crystal, space group, method, minimum magnesium–bismuth bond distance d_min [Å], minimum indium–bismuth bond distance d_min [Å], minimum magnesium–indium bond distance d_min [Å]
Mg₃In₄Bi₅, #12, r²SCAN+rVV10, 2.77, 3.07, 3.17